Calculated properties

1. MnFe14Co in Cmmm, -0.5% uniaxial strain along [100]: PBEsol DOS within ~0.4 eV of EF 0.988 states/eV per atom, spin polarisation in the vicinity of the Fermi level 31.21 %, maximum site-projected spin moment 2.290 μ_B, ΔE vs. the undeformed cell 0.197 meV per atom, σ (uniaxial, tension positive) -1.052 GPa
2. Ba₄In₂O in P2₁/m, B_O defect, 1 of 4 replaced: PBEsol DOS within ~0.4 eV of EF 0.812 states/eV per atom
3. Pd₂Al in Pnma: HSE12s DOS within ~0.4 eV of EF 0.284 states/eV per atom
4. ordered Co₅Si₀.₅Ge₀.₅ in C2/m: v2-sregTM DOS within ~0.4 eV of EF 1.041 states/eV per atom, spin polarisation in the vicinity of the Fermi level -62.72 %, maximum site-projected spin moment 1.611 μ_B
5. TaMo₃S₈ in Imm2, under an applied pressure of 3 GPa: rev-vdW-DF2 DOS within ~0.4 eV of EF 0.272 states/eV per atom